DFT results

tetragonal Sn₂SbO₆ (space group P4₂/mnm) by r2SCAN+rVV10 → net magnetic moment 0.00 μB/formula unit
trigonal VZr₂S₃Se₃ (space group P3m1) by TASK (remark: another spin order may be lower) → net magnetic moment 1.00 μB/formula unit